Calculated properties

| formula | symmetry | case | method | result |
|---|---|---|---|---|
| LuB12 | Fm-3m | wavelength: 633, thickness: 10 | DFT (r2SCAN) | smallest principal plasma frequency ħω_p 5.45 eV; spectral width of the transparent region above the lowest plasmon frequency 0.00 eV; reflectance at 633 nm 27 %; plasmonic figure of merit −ε′/ε″ at 633 nm 0.00; L* 63; colour coordinate a* -3 |
| LuIr2B2 | I4/mmm, No. 139 | wavelength: 633, thickness: 10 | DFT-PBEsol | smallest principal plasma frequency ħω_p 4.81 eV; intermediate-to-maximum principal plasma frequency ratio 0.72; reflectance at 633 nm 42 %; plasmonic figure of merit −ε′/ε″ at 633 nm 0.00; L* 72; colour coordinate a* 1 |
| Na3PoTe2 | Cmcm, No. 63 | - | r2SCAN+rVV10 | smallest principal plasma frequency ħω_p 1.08 eV; integrated solar absorptance A_sol of an optically flat surface 58 %; plasmonic figure of merit −ε′/ε″ at 633 nm 8.19; reflectance at 633 nm 39 %; light transmittance τv of a layer of thickness 10 nm under daylight illumination 95 %; 633 nm reflectivity contrast between light polarizations 87 points |
| Y2Cu2In | P4/mbm, No. 127 | wavelength: 633, thickness: 10 | DFT-PBE | smallest principal plasma frequency ħω_p 3.26 eV; lowest plasmon energy 12.39 eV; L* 75; bandwidth of hyperbolic dispersion 0.00 eV |
| half-Heusler MgCuSb | - | wavelength: 250, thickness: 10 | DFT-PBEsol | smallest principal plasma frequency ħω_p 2.90 eV; intermediate-to-maximum principal plasma frequency ratio 1; reflectance at 250 nm 60 %; plasmonic figure of merit −ε′/ε″ at 250 nm 0.91; L* 77; colour coordinate a* 1 |
| Li12Cu5Cl9 | Amm2, No. 38 | wavelength: 729, thickness: 10 | DFT (r2SCAN) | smallest principal plasma frequency ħω_p 0.00 eV; intermediate-to-maximum principal plasma frequency ratio 0.98; spectral width of the transparent region above the lowest plasmon frequency 0.00 eV; reflectance at 729 nm 40 %; plasmonic figure of merit −ε′/ε″ at 729 nm 0.00; L* 64 |
| Cs2Cu3Se3 | Cm, No. 8 | - | r2SCAN+rVV10 | smallest principal plasma frequency ħω_p 0.19 eV; integrated solar absorptance A_sol of an optically flat surface 72 %; plasmonic figure of merit −ε′/ε″ at 633 nm 0.00; reflectance at 633 nm 7 % |
| LiHf2Rh3 | P-3m1, No. 164 | wavelength: 633, thickness: 10 | DFT-PBEsol | smallest principal plasma frequency ħω_p 4.15 eV; intermediate-to-maximum principal plasma frequency ratio 1; reflectance at 633 nm 52 %; plasmonic figure of merit −ε′/ε″ at 633 nm 0.07; L* 73; colour coordinate a* 5 |
| Li2CuAl | F-43m, No. 216 | - | DFT (r2SCAN) | smallest principal plasma frequency ħω_p 7.93 eV; integrated solar absorptance A_sol of an optically flat surface 16 %; plasmonic figure of merit −ε′/ε″ at 633 nm 6.10; reflectance at 633 nm 92 %; light transmittance τv of a layer of thickness 10 nm under daylight illumination 65 %; 633 nm reflectivity contrast between light polarizations 0 points |
| YB2C2 | P4/mbm, No. 127 | - | DFT (r2SCAN) | smallest principal plasma frequency ħω_p 5.19 eV; integrated solar absorptance A_sol of an optically flat surface 48 %; plasmonic figure of merit −ε′/ε″ at 633 nm 0.03; reflectance at 633 nm 43 %; light transmittance τv of a layer of thickness 10 nm under daylight illumination 65 %; 633 nm reflectivity contrast between light polarizations 22 points |
| HfCo3B2 | P6/mmm, No. 191 | wavelength: 633, thickness: 10 | DFT-PBEsol | smallest principal plasma frequency ħω_p 2.75 eV; intermediate-to-maximum principal plasma frequency ratio 0.41; reflectance at 633 nm 59 %; plasmonic figure of merit −ε′/ε″ at 633 nm 0.25; L* 80; colour coordinate a* -1 |
| RbPt2B | P4/mmm | wavelength: 633, thickness: 10 | DFT-PBEsol | smallest principal plasma frequency ħω_p 1.05 eV; reflectance at 633 nm 34 %; plasmonic figure of merit −ε′/ε″ at 633 nm 0.00; L* 66; colour coordinate a* 1; CIELAB b* -4 |